DFT results

crystal, symmetry, functional, remark, mixing energy relative to SrTiO₃ and SrZrO₃ in the I4/mcm structure [meV/atom]
Sr₂ZrTiO₆, I4/m, rigid-ion Morse (force field), doubtful, 1.964